First-principles data

At the r²SCAN+rVV10 level, PdIn (space group P2₁3) shows an ω_p,a of 5.37 eV, a b-axis plasma frequency of 5.37 eV, a c-axis plasma energy ħω_p of 5.37 eV and a maximum plasma frequency over all directions of 5.37 eV.
At the r²SCAN level, Sr₂NbO₄ (space group I4/mmm) shows an ω_p,a of 3.60 eV, a b-axis plasma frequency of 3.60 eV and a c-axis plasma energy ħω_p of 0.30 eV.